Computed values

Crystal & Symmetry & Functional & Remark & Result \\
\hline
melt-quenched amorphous 77HfO$_{2}$–23SiO$_{2}$ (mol%) & - & r²SCAN & a learned potential made the glass & low-frequency dielectric constant 14.669 \\
MnP-type NiSi & Pnma & r²SCAN & - & percent change in lattice parameter a per 1% change in volume 0.36; percent change in lattice parameter b per 1% change in volume 0.17; percentage lattice strain Δc/c at 1% volume dilatation 0.48 \\